DFT results

U on the Pb site in lead uranate (PbUO4) (Pbcm, No. 57) was studied in HSE (remark: further charges may be stable), where its transition level above valence band (+4/+3) equals 0.50 eV, its transition level below conduction band (+4/+3) equals 2.64 eV, its transition level above valence band (+3/+2) equals 1.49 eV, its transition level below conduction band (+3/+2) equals 1.65 eV, its transition level above valence band (+2/-1) equals 1.80 eV and its transition level below conduction band (+2/-1) equals 1.33 eV.
Within r2SCAN+rVV10 with HSE06 band edges, a gold(100) (Fm-3m)/lanthanum oxychloride (001) (P4/nmm) stack (remark: this method failed a lab check: a barrier's change between two metals on one substrate) is found to have an electron barrier of 2.14 eV and a hole barrier of 3.46 eV.
HgGeTe (P3m1, No. 156) was studied in HSE06 with spin–orbit coupling, where its undoped Seebeck coefficient (a, 300 K) equals -1 μV/K, its undoped Seebeck coefficient (a, 600 K) equals -2 μV/K, its undoped Seebeck coefficient (a, 900 K) equals -2 μV/K, its undoped Seebeck coefficient (c, 300 K) equals -12 μV/K, its undoped Seebeck coefficient (c, 600 K) equals -23 μV/K and its undoped Seebeck coefficient (c, 900 K) equals -32 μV/K.
Within r²SCAN, YRh3Ge2 (Imma, No. 74) is found to have an elastic constant (C11) of 339 GPa, an elastic constant (C12) of 111 GPa, an elastic constant (C13) of 122 GPa, an elastic constant (C22) of 285 GPa, an elastic constant (C23) of 88.7 GPa and an elastic constant (C33) of 263 GPa.
Within r²SCAN, a complex of N on a lattice site and S on a lattice site in carbon (C) (Fd-3m, No. 227) (remark: N_C–S_C(-1) has rearranged away from the named sites; N_C–S_C(-2) has rearranged away from the named sites; at or just beyond a band edge in HSE06) is found to have a transition level above valence band (-1/-2) of 4.64 eV.
Within r2SCAN+rVV10, MnSb4S7 (C2/m, No. 12) is found to have a Curie Weiss temperature of -90 K.
Ti5VRh6 (Immm) was studied in r²SCAN, where its elastic constant (C11) equals 281 GPa, its elastic constant (C12) equals 151 GPa, its elastic constant (C13) equals 166 GPa, its elastic constant (C22) equals 331 GPa, its elastic constant (C23) equals 162 GPa and its elastic constant (C33) equals 277 GPa.
YIrP (P63/mmc, No. 194) was studied in r²SCAN, where its field gradient Vzz (Y) equals -1.91 ×10²¹ V/m², its field gradient's asymmetry (Y) equals 0.00, its field gradient Vzz (P) equals 1.94 ×10²¹ V/m² and its field gradient's asymmetry (P) equals 0.00.
KSmSe2 (R-3m, No. 166) was studied in r2SCAN+rVV10, where its volume equals 29.6 Å³ per atom.
Within r²SCAN, NaInSe2 (R-3m) is found to have a bulk modulus of 44 GPa.
PdS2 (C2/m) (at 300 K) was studied in r2SCAN+rVV10, where its cubic forces at classical thermal displacements percent of harmonic equals 19, its four phonon percent of heat carrying phonons scattering equals 11 and its tunnelling percent of conductivity equals 1.
Mg2TaVO6 (P21/m) was studied in r2SCAN+U, where its field gradient Vzz (Ta) equals 30.1 ×10²¹ V/m², its field gradient's asymmetry (Ta) equals 0.28, its quadrupole coupling size (Ta) equals 2308 MHz, its highest NQR line (Ta) equals 491 MHz, its field gradient Vzz (V) equals -8.31 ×10²¹ V/m² and its field gradient's asymmetry (V) equals 0.17.
Within r²SCAN, the (1 1 1) surface of RhIn3 (P42/mnm, No. 136) (terminated by a half-occupied layer of In, with In beneath) is found to have a work function of 4.11 eV.
Within r²SCAN, SrScAu (P4/nmm, No. 129) is found to have a log moment slope with log volume of -1.03 and a hydrostatic bulk modulus of 44.1 GPa.
KTe3 (C2/m) was studied in HSE (remark: doubtful: it includes the strain energy of another functional's geometry), where its formation energy equals -0.44 eV per atom.
Within r²SCAN, TlF3 (Pnma) is found to have a static dielectric constant of 12.8.
Within r²SCAN, PdAg3 (Pm-3m) is found to have a states at the Fermi level of 0.29 per eV per atom.
Holes in Sr5CaO6 (C2/m) was studied in r2SCAN with spin–orbit coupling, where its Seebeck coefficient at 900 K (doping 1e+18 per cm³) equals 874 μV/K, its Seebeck coefficient at 900 K (doping 1e+19 per cm³) equals 676 μV/K, its Seebeck coefficient at 900 K (doping 1e+20 per cm³) equals 478 μV/K and its Seebeck coefficient at 900 K (doping 1e+21 per cm³) equals 282 μV/K.
VCoRhZn (P4mm, No. 99) was studied in r²SCAN, where its permittivity at 633 nm (ε1) equals 9.9 and its permittivity at 633 nm (ε2) equals 31.
Ca2CoSi (Fmm2, No. 42) was studied in r2SCAN+rVV10, where its mean Bader charge (Ca) equals 1.03 e, its mean Bader charge (Co) equals -1.28 e and its mean Bader charge (Si) equals -0.78 e.
Within r²SCAN, KBaOF (R3m, No. 160) is found to have an energy above hull of 58 meV/atom, a cohesive energy of 4.44 eV/atom and a density of 4.20 g/cm³.
Within r2SCANh, Mg2CdHgZn2Te6 (P2, No. 3) is found to have a calculated band gap of 1.26 eV.
The (1 1 1) surface of D03 Fe3Co was studied in r²SCAN, where its surface energy equals 2.87 J/m².
Within r²SCAN, Ti2Nb2Ir (I4/mmm, No. 139) is found to have an interband ε2 (0.5 eV) of 80, an interband ε2 (0.75 eV) of 67, an interband ε2 (1 eV) of 54, an interband ε2 (1.25 eV) of 55, an interband ε2 (1.5 eV) of 49 and an interband ε2 (2 eV) of 26.